Simulation summary

Calculations on K2PdSb2 (Cmcm) with r2SCAN+rVV10 yield a mh* along c of 0.67 m_0, a hole effective mass along the b axis of 8.2 m_0 and a hole effective mass along the a axis of 10 m_0. Calculations on C18H22MgO14 (P-1, no. 2) with r2SCAN+rVV10 yield a hole effective mass at 4 degrees from the crystallographic a direction of 2.7 m_0 and a hole effective mass at 4° from the normal to the ac plane of 10 m_0. Calculations on Ba2SrS3 (P-3m1, no. 164) with r2SCAN+rVV10 yield a hole effective mass in the ab plane of 0.93 m_0 and a mh* along c of 1.0 m_0. Calculations on AcAgHg2F8 (I-4m2, no. 119) with r2SCAN meta-GGA yield a hole effective mass in the ab plane of 26 m_0. With r2SCAN meta-GGA, we obtain for LiAgGeO3 (Pnma, no. 62) a hole effective mass along the b axis of 0.70 m_0, a mh* along c of 3.0 m_0 and a hole effective mass along the a axis of 20 m_0. Calculations on Sr2ScSbO6 (C2/m, no. 12) with r2SCAN meta-GGA yield a hole effective mass along the b axis of 1.3 m_0, a mh* along c of 1.5 m_0 and a hole effective mass along a* of 9.5 m_0. With r2SCAN+rVV10, we obtain for C14H16O (P-1) an effective mass of holes at 6° to the b-axis of 4.5 m_0 and an effective mass of holes at 12° to the ab-plane normal of 14 m_0. Calculations on MnGe3I8 (R-3m, no. 166) with r2SCAN+U+rVV10 yield a hole effective mass in the ab plane of 1.4 m_0 and a mh* along c of 3.0 m_0. With r2SCAN meta-GGA, we obtain for CsSc(CO3)2 (C2/c, no. 15) a hole effective mass along the b axis of 3.3 m_0, a hole effective mass at 3 degrees from the crystallographic a direction of 3.6 m_0 and an effective mass of holes at 3° to the ab-plane normal of 36 m_0. Calculations on RbKZrBr6 (P-31c, no. 163) with r2SCAN+rVV10 yield a hole effective mass in the ab plane of 9.0 m_0 and a mh* along c of 1.9 m_0. Calculations on CuNbF6 (R-3, no. 148) with r2SCAN meta-GGA yield a hole effective mass in the ab plane of 4.9 m_0 and a mh* along c of 4.3 m_0. With r2SCAN+rVV10, we obtain for FrLi2I3 (P-4m2, no. 115) a hole effective mass in the ab plane of 2.9 m_0 and a mh* along c of 12 m_0. With r2SCAN meta-GGA, we obtain for K3NbO(HF2)F5 (C2/c) a hole effective mass along the b axis of 11 m_0 and a hole effective mass at 15° from [10−1] of 46 m_0. With r2SCAN meta-GGA, we obtain for Cu2NpSb2O4Se2 (C2/m, no. 12) a hole effective mass along the b axis of 0.69 m_0, a hole effective mass at 6 degrees from the crystallographic a direction of 2.6 m_0 and an effective mass of holes at 6° to the ab-plane normal of 12 m_0. Calculations on KPbTbBr6 (P-31c, no. 163) with r2SCAN+rVV10 yield a hole effective mass in the ab plane of 5.7 m_0 and a mh* along c of 6.8 m_0. Calculations on La2ScVO6 (P2_1/c, no. 14) with r2SCAN+U yield an effective mass of holes at 2° to the ab-plane normal of 11 m_0, a hole effective mass at 2 degrees from the crystallographic a direction of 16 m_0 and a hole effective mass along the b axis of 20 m_0. With r2SCAN meta-GGA, we obtain for Zr2ON2 (C2/m, no. 12) a hole effective mass along the b axis of 0.73 m_0, a hole effective mass at 15° from [10−1] of 1.7 m_0 and a hole effective mass at 11° from [101] of 6.2 m_0. Calculations on Li3AuS2 (Ibam, no. 72) with r2SCAN meta-GGA yield a mh* along c of 0.22 m_0, a hole effective mass along the b axis of 1.3 m_0 and a hole effective mass along the a axis of 1.3 m_0. With r2SCAN+rVV10, we obtain for C6H8CdN10S2 (P2_1/c, no. 14) a hole effective mass along the b axis of 3.7 m_0, a mh* along c of 4.1 m_0 and a hole effective mass along a* of 38 m_0. Calculations on Al5Sb3Se3 (Pmm2) with r2SCAN+rVV10 yield a hole effective mass along the a axis of 0.12 m_0 and a mh* along c of 0.61 m_0. Calculations on CsAuPuSe3 (Cmcm, no. 63) with r2SCAN+rVV10 yield a mh* along c of 0.78 m_0 and a hole effective mass along the a axis of 3.6 m_0. With r2SCAN+U, we obtain for NiMoF6 (R-3, no. 148) a hole effective mass in the ab plane of 14 m_0 and a mh* along c of 16 m_0. Calculations on TmCu3S3 (R-3, no. 148) with r2SCAN meta-GGA yield a hole effective mass in the ab plane of 0.55 m_0 and a mh* along c of 1.4 m_0. With r2SCAN+rVV10, we obtain for NaBa2CeS4 (P2/m) a hole effective mass along the b axis of 39 m_0. Calculations on K2PaNpN4 (P2/m) with r2SCAN meta-GGA yield a hole effective mass along the a axis of 5.3 m_0 and a hole effective mass along the b axis of 8.4 m_0. With r2SCAN meta-GGA, we obtain for CrSn3(PO4)6 (R3, no. 146) a hole effective mass in the ab plane of 16 m_0 and a mh* along c of 4.2 m_0. With r2SCAN+rVV10, we obtain for C18H20MnN4O6S2 (P-1, no. 2) a hole effective mass at 4° from [111] of 5.7 m_0 and a hole effective mass at 7 degrees from the crystallographic a direction of 44 m_0. Calculations on RbLa2NbO6 (C2/m, no. 12) with r2SCAN meta-GGA yield a hole effective mass along the b axis of 3.8 m_0, a hole effective mass along the a axis of 7.2 m_0 and a hole effective mass mh* normal to the (001) plane of 40 m_0. Calculations on BaCuAsS3 (Pbam, no. 55) with r2SCAN meta-GGA yield a hole effective mass along the b axis of 1.1 m_0, a mh* along c of 5.2 m_0 and a hole effective mass along the a axis of 9.2 m_0. With r2SCAN+rVV10, we obtain for C8H9BF5NS (P-1, no. 2) a hole effective mass along the a axis of 3.0 m_0. Calculations on Li3NdHo2Se6 (C2/m, no. 12) with r2SCAN meta-GGA yield a hole effective mass mh* normal to the (001) plane of 0.35 m_0, a hole effective mass along the b axis of 1.9 m_0 and a hole effective mass along the a axis of 1.9 m_0. With r2SCAN+rVV10, we obtain for Fr2PdAs2 (Cmcm, no. 63) a mh* along c of 0.62 m_0, a hole effective mass along the a axis of 1.6 m_0 and a hole effective mass along the b axis of 5.9 m_0.